Computed values

formula, symmetry, method, remark, result
K2Te(110)/CuGaS2(101) heterojunction, -, r2SCAN+rVV10 with HSE06 band edges, -, VBM of the film relative to the substrate -1.03 eV; CBM of the film relative to the substrate -0.434 eV
Rb2TbScTe4, P2/m, r2SCAN+rVV10, 4f levels left out, calculated band gap 1.27 eV